Simulation summary

At the r²SCAN+SOC level, Ba2Ag (I4/mmm) (remark: doubtful: it includes the strain energy of another functional's geometry) shows a formation enthalpy of -0.18 eV/atom.